crystal & symmetry & case & method & median mean free path (MFP) of heat-conducting phonons [nm] & median group velocity of heat-carrying phonons [km s⁻¹] & median τ_ph (heat carriers) [ps] \\
\hline
Ag1 Al1 F6 Ni1 & P-31c & calculated at 300 K & r2SCAN+U & 6.6 & 1.9 & 3.7 \\
L12 Ni3Cu & - & calculated at 300 K & r2SCAN & 14 & 2.8 & 5.0 \\
Ge1 Se1 Te1 & C2/m & calculated at 300 K & r2SCAN+rVV10 & 11 & 2.0 & 3.8 \\
Mn2 Se4 Ti1 & Cm & calculated at 300 K & r2SCAN & 9.4 & 2.1 & 4.2 \\
Be1 O4 Zn3 & I-42m & calculated at 300 K & r2SCAN & 120 & 3.5 & 25 \\
BaNi2V2O8 & R-3 & at 600 K & r2SCAN+U & 7.8 & 2.6 & 3.0 \\
Ba3Ag2Zn2P4 & P-3m1 & at 300 K & r2SCAN+rVV10 & 17 & 2.1 & 8.2 \\
Ag1 F6 Ir1 Ni1 & P-31c & calculated at 300 K & r2SCAN+U & 9.0 & 1.7 & 5.7 \\
Al1 F6 H6 K1 O2 & Pa-3 & calculated at 300 K & r2SCAN & 16 & 2.4 & 5.4 \\
Co1 O12 Ru2 Sr6 & C2/m & calculated at 300 K & r2SCAN+U & 26 & 3.1 & 8.5 \\
Ca6Se5 & C2/m & at 600 K & r2SCAN+rVV10 & 23 & 2.5 & 8.3 \\
Ba5 Pt1 Se4 & I4/mmm & calculated at 600 K & r2SCAN+rVV10 & 11 & 1.5 & 6.9 \\
SrVTeO6 & P-31c & at 300 K & r2SCAN & 20 & 3.0 & 6.3 \\
Bi1 F3 & Pnma & calculated at 300 K & r2SCAN & 5.4 & 2.0 & 2.5 \\
Ag1 O6 Te1 Ti1 & C2/c & calculated at 600 K & r2SCAN & 16 & 2.5 & 6.4 \\
ZnMnWO6 & P42nm & at 300 K & r2SCAN+U & 47 & 3.4 & 13 \\
Ni2PdF6 & P-31m & at 300 K & r2SCAN+U & 40 & 2.5 & 14 \\
Mn2CrSe3S & Cm & at 300 K & r2SCAN & 11 & 2.1 & 4.9 \\
Ba1 Ni2 O7 Sn2 & I4/mmm & calculated at 600 K & r2SCAN+U & 7.4 & 3.0 & 2.8 \\
Ca1 Fe2 N1 P1 & Cmcm & calculated at 600 K & r2SCAN & 24 & 3.9 & 6.0 \\
Al1 Ti3 & P6_3/mmc & calculated at 300 K & r2SCAN & 31 & 3.6 & 9.3 \\
O4 Pd1 Se1 & C2/c & calculated at 600 K & r2SCAN & 7.9 & 2.5 & 3.1 \\
Mg1 Mn2 O8 P2 & P-1 & calculated at 600 K & r2SCAN+U & 10 & 3.3 & 2.8 \\
Cu1 Hf1 In1 S4 & Imma & calculated at 300 K & r2SCAN & 98 & 2.4 & 36 \\
Ca2 O3 V1 & Immm & calculated at 600 K & r2SCAN+U & 30 & 4.2 & 6.3 \\
Mn2Al4Si5O18 & Cccm & at 300 K & r2SCAN+U & 57 & 3.7 & 14 \\
ErBO3 & C2/c & at 600 K & r2SCAN & 39 & 3.6 & 9.2 \\
Al1 In1 N2 & Pna2_1 & calculated at 300 K & r2SCAN & 600 & 3.7 & 150 \\
beta-TeO3 & - & calculated at 300 K & r2SCAN & 100 & 4.9 & 21 \\
Ba1 N2 Zr1 & P4/nmm & calculated at 300 K & r2SCAN & 7.6 & 2.5 & 4.8 \\
Ba4Ir3NbO12 & R-3m & at 300 K & r2SCAN & 21 & 2.3 & 9.3 \\
Mn1 Na1 O2 & Pmmn & calculated at 600 K & r2SCAN+U & 5.3 & 3.7 & 1.3 \\